Computed values

| compound | space group | method | remark | result |
|---|---|---|---|---|
| Ga2Zn3Se6 | Cm | HSE06 hybrid DFT | - | unit cell volume 534.6 Å³; number of formula units Z 2; volume per atom 24.30 Å³ |
| K2LiCrH6 | P-3m1 | DFT (PBEsol) | - | unit cell volume 136.8 Å³; number of formula units Z 1 |
| B2NAs | P-3m1 | GFN1-xTB (tight binding) | doubtful: it relaxed to a cell whose proportions differ from the given one's by over 8% | unit cell volume 84.79 Å³; number of formula units Z 2 |
| V2KTe3 | R-3m | r2SCAN+rVV10 | - | unit cell volume (hexagonal axes) 493.4 Å³; number of formula units Z 3; volume per atom 27.41 Å³ |
| ordered AlP0.125As0.875 | Cm | DFT (PBE) | - | unit cell volume (32 atoms) 742.0 Å³; volume per atom 23.19 Å³ |
| Ba2CaH6 | P-3m1 | DFT (PBEsol) | - | unit cell volume (Z = 1) 138.5 Å³ |
| Zn2SiO4-III | - | r2SCAN meta-GGA | - | unit cell volume (28 atoms) 346.6 Å³ |
| ZnLaRbSe3 | Cmcm | r2SCAN+rVV10 | - | unit cell volume 729.4 Å³; number of formula units Z 4 |